compound, space group, theory, remark, result
LaPdScTe3, P21/m, r²SCAN + spin-orbit coupling, "The undoped crystal's own electrons and holes change the coefficient by 10 μV/K or more up to 10²⁰ per cm³ at 300 K, up to 10²⁰ at 600 K and up to 10²⁰ at 900 K, and the second set's often at heavier doping and lower temperature too. Those values, of which some even have their sign reversed, hang on the overlap, and on giving electrons and holes the same relaxation time. r2SCAN can close a real gap. HSE06 gives these bands no gap", "undoped conductivity over relaxation time (best conducting, 300 K) 12 ×10¹⁸ per Ω m s; undoped conductivity over relaxation time (best conducting, 600 K) 15 ×10¹⁸ per Ω m s; undoped conductivity over relaxation time (best conducting, 900 K) 19 ×10¹⁸ per Ω m s; undoped conductivity over relaxation time (second, 300 K) 9.6 ×10¹⁸ per Ω m s; undoped conductivity over relaxation time (second, 600 K) 11 ×10¹⁸ per Ω m s; undoped conductivity over relaxation time (second, 900 K) 14 ×10¹⁸ per Ω m s"
Sc2Mo3Si4, Pnma, r²SCAN + spin-orbit coupling, "The undoped crystal's own electrons and holes change the coefficient by 10 μV/K or more up to 10²¹ per cm³ at 300 K, up to 10²¹ at 600 K and up to 10²¹ at 900 K, and the second set's often at heavier doping and lower temperature too. Those values, of which some even have their sign reversed, hang on the overlap, and on giving electrons and holes the same relaxation time. HSE06 gives these bands no gap", undoped conductivity over relaxation time (300 K) 13 ×10¹⁸ per Ω m s; undoped conductivity over relaxation time (600 K) 21 ×10¹⁸ per Ω m s; undoped conductivity over relaxation time (900 K) 27 ×10¹⁸ per Ω m s
K2PdC2, P-3m1, r²SCAN + spin-orbit coupling, -, "undoped conductivity over relaxation time (a, 900 K) 0.00099 ×10¹⁸ per Ω m s; undoped conductivity over relaxation time (c, 900 K) 0.0065 ×10¹⁸ per Ω m s"
ZrP2, Pnma, r²SCAN + spin-orbit coupling, "The undoped crystal's own electrons and holes change the coefficient by 10 μV/K or more up to 10²¹ per cm³ at 300 K, up to 10²¹ at 600 K and up to 10²¹ at 900 K, and the second set's often at heavier doping and lower temperature too. Those values, of which some even have their sign reversed, hang on the overlap, and on giving electrons and holes the same relaxation time. r2SCAN can close a real gap. HSE06 gives these bands no gap", undoped conductivity over relaxation time (300 K) 100 ×10¹⁸ per Ω m s; undoped conductivity over relaxation time (600 K) 100 ×10¹⁸ per Ω m s; undoped conductivity over relaxation time (900 K) 100 ×10¹⁸ per Ω m s
SrAs, P-62m, HSE06 + spin-orbit coupling, -, undoped conductivity over relaxation time (300 K) 3.7e-05 ×10¹⁸ per Ω m s; undoped conductivity over relaxation time (600 K) 0.022 ×10¹⁸ per Ω m s; undoped conductivity over relaxation time (900 K) 0.25 ×10¹⁸ per Ω m s
Ag2As3, C2/m, HSE06 + spin-orbit coupling, -, "undoped conductivity over relaxation time (best conducting, 600 K) 0.017 ×10¹⁸ per Ω m s; undoped conductivity over relaxation time (best conducting, 900 K) 0.35 ×10¹⁸ per Ω m s; undoped conductivity over relaxation time (second, 600 K) 0.0097 ×10¹⁸ per Ω m s; undoped conductivity over relaxation time (second, 900 K) 0.18 ×10¹⁸ per Ω m s; undoped conductivity over relaxation time (third, 600 K) 0.0044 ×10¹⁸ per Ω m s; undoped conductivity over relaxation time (third, 900 K) 0.097 ×10¹⁸ per Ω m s"
CaAs2, P21/m, r²SCAN + spin-orbit coupling, "The undoped crystal's own electrons and holes change the coefficient by 10 μV/K or more up to 10¹⁹ per cm³ at 300 K, up to 10¹⁹ at 600 K and up to 10²⁰ at 900 K, and the second set's often at heavier doping and lower temperature too. Those values, of which some even have their sign reversed, hang on the overlap, and on giving electrons and holes the same relaxation time. r2SCAN can close a real gap", "undoped conductivity over relaxation time (best conducting, 600 K) 6.7 ×10¹⁸ per Ω m s; undoped conductivity over relaxation time (best conducting, 900 K) 13 ×10¹⁸ per Ω m s; undoped conductivity over relaxation time (second, 600 K) 4.2 ×10¹⁸ per Ω m s; undoped conductivity over relaxation time (second, 900 K) 6.9 ×10¹⁸ per Ω m s"
GST124, Pbam, r²SCAN + spin-orbit coupling, "The undoped crystal's own electrons and holes change the coefficient by 10 μV/K or more up to 10¹⁸ per cm³ at 300 K, up to 10²⁰ at 600 K and up to 10²⁰ at 900 K, and the second set's often at heavier doping and lower temperature too. Those values, of which some even have their sign reversed, hang on the gap, and on giving electrons and holes the same relaxation time. r2SCAN usually makes a gap too narrow. HSE06 gives these bands a gap of 0.38 eV", undoped conductivity over relaxation time (300 K) 0.10 ×10¹⁸ per Ω m s; undoped conductivity over relaxation time (600 K) 1.6 ×10¹⁸ per Ω m s; undoped conductivity over relaxation time (900 K) 4.8 ×10¹⁸ per Ω m s
ordered Hg0.5Cd0.5S, P3m1, r²SCAN + spin-orbit coupling, "The undoped crystal's own electrons and holes change the coefficient by 10 μV/K or more up to 10¹⁸ per cm³ at 600 K and up to 10¹⁹ at 900 K, and the second set's often at heavier doping and lower temperature too. Those values, of which some even have their sign reversed, hang on the gap, and on giving electrons and holes the same relaxation time. r2SCAN usually makes a gap too narrow. HSE06 gives these bands a gap of 1.17 eV", "undoped conductivity over relaxation time (a, 600 K) 0.019 ×10¹⁸ per Ω m s; undoped conductivity over relaxation time (a, 900 K) 0.21 ×10¹⁸ per Ω m s; undoped conductivity over relaxation time (c, 600 K) 0.016 ×10¹⁸ per Ω m s; undoped conductivity over relaxation time (c, 900 K) 0.18 ×10¹⁸ per Ω m s"
Bi2Sn2Se5, P-3m1, HSE06 + spin-orbit coupling, -, "undoped conductivity over relaxation time (a, 300 K) 0.12 ×10¹⁸ per Ω m s; undoped conductivity over relaxation time (a, 600 K) 1.4 ×10¹⁸ per Ω m s; undoped conductivity over relaxation time (a, 900 K) 4.0 ×10¹⁸ per Ω m s; undoped conductivity over relaxation time (c, 300 K) 0.10 ×10¹⁸ per Ω m s; undoped conductivity over relaxation time (c, 600 K) 0.91 ×10¹⁸ per Ω m s; undoped conductivity over relaxation time (c, 900 K) 2.1 ×10¹⁸ per Ω m s"
Cu4TiTe4, I-42m, r²SCAN + spin-orbit coupling, "The undoped crystal's own electrons and holes change the coefficient by 10 μV/K or more up to 10¹⁹ per cm³ at 900 K, and the second set's often at heavier doping and lower temperature too. Those values hang on the gap, and on giving electrons and holes the same relaxation time. r2SCAN usually makes a gap too narrow. HSE06 gives these bands a gap of 1.47 eV", undoped conductivity over relaxation time (600 K) 0.00065 ×10¹⁸ per Ω m s; undoped conductivity over relaxation time (900 K) 0.030 ×10¹⁸ per Ω m s
α-sodium disulfide, -, HSE06 + spin-orbit coupling, -, undoped conductivity over relaxation time (900 K) 0.00010 ×10¹⁸ per Ω m s
Ag2HgSnTeS3, Cm, HSE06 + spin-orbit coupling, -, undoped conductivity over relaxation time (600 K) 0.0092 ×10¹⁸ per Ω m s; undoped conductivity over relaxation time (900 K) 0.14 ×10¹⁸ per Ω m s
Bi4GeTe7, P-3m1, HSE06 + spin-orbit coupling, -, undoped conductivity over relaxation time (300 K) 0.53 ×10¹⁸ per Ω m s; undoped conductivity over relaxation time (600 K) 1.8 ×10¹⁸ per Ω m s; undoped conductivity over relaxation time (900 K) 3.7 ×10¹⁸ per Ω m s
ZrPdSi, Pnma, r²SCAN + spin-orbit coupling, "The undoped crystal's own electrons and holes change the coefficient by 10 μV/K or more up to 10²¹ per cm³ at 300 K, up to 10²¹ at 600 K and up to 10²¹ at 900 K, and the second set's often at heavier doping and lower temperature too. Those values, of which some even have their sign reversed, hang on the overlap, and on giving electrons and holes the same relaxation time. HSE06 gives these bands no gap", "undoped conductivity over relaxation time (c, 300 K) 17 ×10¹⁸ per Ω m s; undoped conductivity over relaxation time (c, 600 K) 24 ×10¹⁸ per Ω m s; undoped conductivity over relaxation time (c, 900 K) 33 ×10¹⁸ per Ω m s"
Fe3C-type Pt3Si, -, r²SCAN + spin-orbit coupling, "The undoped crystal's own electrons and holes change the coefficient by 10 μV/K or more up to 10²¹ per cm³ at 300 K, up to 10²¹ at 600 K and up to 10²¹ at 900 K, and the second set's often at heavier doping and lower temperature too. Those values hang on the overlap, and on giving electrons and holes the same relaxation time", undoped conductivity over relaxation time (300 K) 100 ×10¹⁸ per Ω m s; undoped conductivity over relaxation time (600 K) 110 ×10¹⁸ per Ω m s; undoped conductivity over relaxation time (900 K) 120 ×10¹⁸ per Ω m s
YCu4In, F-43m, HSE06 + spin-orbit coupling, -, undoped conductivity over relaxation time (300 K) 9.8 ×10¹⁸ per Ω m s; undoped conductivity over relaxation time (600 K) 16 ×10¹⁸ per Ω m s; undoped conductivity over relaxation time (900 K) 25 ×10¹⁸ per Ω m s
calcium polonide, Fm-3m, HSE06 + spin-orbit coupling, -, undoped conductivity over relaxation time (600 K) 4.9e-05 ×10¹⁸ per Ω m s; undoped conductivity over relaxation time (900 K) 0.0045 ×10¹⁸ per Ω m s
orthorhombic inverse perovskite Sr3SiO, -, r²SCAN + spin-orbit coupling, "The undoped crystal's own electrons and holes change the coefficient by 10 μV/K or more up to 10¹⁸ per cm³ at 600 K and up to 10¹⁹ at 900 K, and the second set's often at heavier doping and lower temperature too. Those values hang on the gap, and on giving electrons and holes the same relaxation time. r2SCAN usually makes a gap too narrow. HSE06 gives these bands a gap of 0.71 eV", "undoped conductivity over relaxation time (c, 300 K) 6e-05 ×10¹⁸ per Ω m s; undoped conductivity over relaxation time (c, 600 K) 0.029 ×10¹⁸ per Ω m s; undoped conductivity over relaxation time (c, 900 K) 0.30 ×10¹⁸ per Ω m s"
Ba4BiSbO, I4mm, r²SCAN + spin-orbit coupling, "The undoped crystal's own electrons and holes change the coefficient by 10 μV/K or more up to 10¹⁹ per cm³ at 900 K, and the second set's often at heavier doping and lower temperature too. Those values hang on the gap, and on giving electrons and holes the same relaxation time. r2SCAN usually makes a gap too narrow. HSE06 gives these bands a gap of 0.70 eV", "undoped conductivity over relaxation time (a, 300 K) 3.6e-05 ×10¹⁸ per Ω m s; undoped conductivity over relaxation time (a, 600 K) 0.019 ×10¹⁸ per Ω m s; undoped conductivity over relaxation time (a, 900 K) 0.20 ×10¹⁸ per Ω m s; undoped conductivity over relaxation time (c, 300 K) 5.2e-06 ×10¹⁸ per Ω m s; undoped conductivity over relaxation time (c, 600 K) 0.0028 ×10¹⁸ per Ω m s; undoped conductivity over relaxation time (c, 900 K) 0.028 ×10¹⁸ per Ω m s"
stannite copper cadmium tin sulfide, -, HSE06 + spin-orbit coupling, -, "undoped conductivity over relaxation time (a, 600 K) 0.00012 ×10¹⁸ per Ω m s; undoped conductivity over relaxation time (a, 900 K) 0.0078 ×10¹⁸ per Ω m s; undoped conductivity over relaxation time (c, 600 K) 0.00014 ×10¹⁸ per Ω m s; undoped conductivity over relaxation time (c, 900 K) 0.0087 ×10¹⁸ per Ω m s"
CaMg5Bi4, P-3m1, r²SCAN + spin-orbit coupling, "The undoped crystal's own electrons and holes change the coefficient by 10 μV/K or more up to 10¹⁹ per cm³ at 300 K, up to 10²⁰ at 600 K and up to 10²⁰ at 900 K, and the second set's often at heavier doping and lower temperature too. Those values, of which some even have their sign reversed, hang on the gap, and on giving electrons and holes the same relaxation time. r2SCAN usually makes a gap too narrow. HSE06 gives these bands no gap", "undoped conductivity over relaxation time (a, 300 K) 0.84 ×10¹⁸ per Ω m s; undoped conductivity over relaxation time (a, 600 K) 3.6 ×10¹⁸ per Ω m s; undoped conductivity over relaxation time (a, 900 K) 7.6 ×10¹⁸ per Ω m s; undoped conductivity over relaxation time (c, 300 K) 1.6 ×10¹⁸ per Ω m s; undoped conductivity over relaxation time (c, 600 K) 3.8 ×10¹⁸ per Ω m s; undoped conductivity over relaxation time (c, 900 K) 5.7 ×10¹⁸ per Ω m s"
HfZnPN, R-3m, r²SCAN + spin-orbit coupling, "The undoped crystal's own electrons and holes change the coefficient by 10 μV/K or more up to 10¹⁹ per cm³ at 600 K and up to 10²⁰ at 900 K, and the second set's often at heavier doping and lower temperature too. Those values hang on the gap, and on giving electrons and holes the same relaxation time. r2SCAN usually makes a gap too narrow. HSE06 gives these bands a gap of 0.78 eV", "undoped conductivity over relaxation time (a, 300 K) 0.0039 ×10¹⁸ per Ω m s; undoped conductivity over relaxation time (a, 600 K) 0.35 ×10¹⁸ per Ω m s; undoped conductivity over relaxation time (a, 900 K) 2.0 ×10¹⁸ per Ω m s; undoped conductivity over relaxation time (c, 300 K) 0.0013 ×10¹⁸ per Ω m s; undoped conductivity over relaxation time (c, 600 K) 0.10 ×10¹⁸ per Ω m s; undoped conductivity over relaxation time (c, 900 K) 0.48 ×10¹⁸ per Ω m s"
niobium dioxide, C2/m, r²SCAN + spin-orbit coupling, "The undoped crystal's own electrons and holes change the coefficient by 10 μV/K or more up to 10²¹ per cm³ at 300 K, up to 10²¹ at 600 K and up to 10²¹ at 900 K, and the second set's often at heavier doping and lower temperature too. Those values, of which some even have their sign reversed, hang on the overlap, and on giving electrons and holes the same relaxation time. r2SCAN can close a real gap. HSE06 gives these bands a gap of 0.33 eV", undoped conductivity over relaxation time (300 K) 4.5 ×10¹⁸ per Ω m s; undoped conductivity over relaxation time (600 K) 9.2 ×10¹⁸ per Ω m s; undoped conductivity over relaxation time (900 K) 13 ×10¹⁸ per Ω m s
HgCd3O4, Pmn21, r²SCAN + spin-orbit coupling, "The undoped crystal's own electrons and holes change the coefficient by 10 μV/K or more up to 10²⁰ per cm³ at 300 K, up to 10²⁰ at 600 K and up to 10²¹ at 900 K, and the second set's often at heavier doping and lower temperature too. Those values, of which some even have their sign reversed, hang on the gap, and on giving electrons and holes the same relaxation time. r2SCAN usually makes a gap too narrow. HSE06 gives these bands a gap of 0.56 eV", undoped conductivity over relaxation time (300 K) 1.1 ×10¹⁸ per Ω m s; undoped conductivity over relaxation time (600 K) 3.0 ×10¹⁸ per Ω m s; undoped conductivity over relaxation time (900 K) 5.4 ×10¹⁸ per Ω m s
Mg2Rh5BeB2, P4/mbm, r²SCAN + spin-orbit coupling, "The undoped crystal's own electrons and holes change the coefficient by 10 μV/K or more up to 10²¹ per cm³ at 300 K, up to 10²¹ at 600 K and up to 10²¹ at 900 K, and the second set's often at heavier doping and lower temperature too. Those values hang on the overlap, and on giving electrons and holes the same relaxation time. r2SCAN can close a real gap", undoped conductivity over relaxation time (300 K) 460 ×10¹⁸ per Ω m s; undoped conductivity over relaxation time (600 K) 450 ×10¹⁸ per Ω m s; undoped conductivity over relaxation time (900 K) 450 ×10¹⁸ per Ω m s
Y2Cu2O2TeSe, P4mm, HSE06 + spin-orbit coupling, -, undoped conductivity over relaxation time (900 K) 5.1e-05 ×10¹⁸ per Ω m s
GaGeAsSe, P3m1, r²SCAN + spin-orbit coupling, "The undoped crystal's own electrons and holes change the coefficient by 10 μV/K or more up to 10¹⁸ per cm³ at 900 K, and the second set's often at heavier doping and lower temperature too. Those values hang on the gap, and on giving electrons and holes the same relaxation time. r2SCAN usually makes a gap too narrow. HSE06 gives these bands a gap of 1.10 eV", "undoped conductivity over relaxation time (a, 600 K) 0.0034 ×10¹⁸ per Ω m s; undoped conductivity over relaxation time (a, 900 K) 0.077 ×10¹⁸ per Ω m s; undoped conductivity over relaxation time (c, 600 K) 0.0076 ×10¹⁸ per Ω m s; undoped conductivity over relaxation time (c, 900 K) 0.16 ×10¹⁸ per Ω m s"
ScPtP, Pnma, r²SCAN + spin-orbit coupling, "The undoped crystal's own electrons and holes change the coefficient by 10 μV/K or more up to 10²⁰ per cm³ at 300 K, up to 10²¹ at 600 K and up to 10²¹ at 900 K, and the second set's often at heavier doping and lower temperature too. Those values, of which some even have their sign reversed, hang on the overlap, and on giving electrons and holes the same relaxation time. r2SCAN can close a real gap. HSE06 gives these bands no gap", "undoped conductivity over relaxation time (c, 300 K) 19 ×10¹⁸ per Ω m s; undoped conductivity over relaxation time (c, 600 K) 21 ×10¹⁸ per Ω m s; undoped conductivity over relaxation time (c, 900 K) 24 ×10¹⁸ per Ω m s"
ordered Sb2Te1.5Se1.5, Cm, HSE06 + spin-orbit coupling, -, undoped conductivity over relaxation time (300 K) 0.19 ×10¹⁸ per Ω m s; undoped conductivity over relaxation time (600 K) 0.67 ×10¹⁸ per Ω m s; undoped conductivity over relaxation time (900 K) 1.7 ×10¹⁸ per Ω m s
pyrite-type palladium pernitride, -, HSE06 + spin-orbit coupling, -, undoped conductivity over relaxation time (300 K) 2.4 ×10¹⁸ per Ω m s; undoped conductivity over relaxation time (600 K) 24 ×10¹⁸ per Ω m s; undoped conductivity over relaxation time (900 K) 62 ×10¹⁸ per Ω m s
chalcopyrite-type zinc tin phosphide, -, HSE06 + spin-orbit coupling, -, "undoped conductivity over relaxation time (a, 900 K) 0.00021 ×10¹⁸ per Ω m s; undoped conductivity over relaxation time (c, 900 K) 0.00019 ×10¹⁸ per Ω m s"